{"compound": "Cu1 Ge1 Mg1", "space_group": "I4/mmm, no. 139", "method": "r²SCAN", "nearest-neighbour bond length d(Cu–Ge) [Å]": 2.50, "nearest-neighbour bond length d(Mg–Ge) [Å]": 2.74}
{"compound": "Cs2 F5 Rb1 Sr1", "space_group": "Immm, no. 71", "method": "r²SCAN", "V/N [Å^3/atom]": 24}